(110)-oriented chalcopyrite magnesium silicon arsenide surface (I-42d, #122), As-terminated, with MgSi beneath by DFT-r2SCAN => energy separation of unfilled surface states below the conduction-band bottom 0.43 eV, azimuthally averaged tensile surface stress 0.8 N/m
Ba3Mg3Sn8 (Immm, #71) by DFT-r2SCAN => σ_abs/V for a small spherical nanoparticle in water at λ = 400–700 nm 15 μm²/μm³, σ_abs/V for a small spherical nanoparticle in water at λ = 700–1350 nm 7.8 μm²/μm³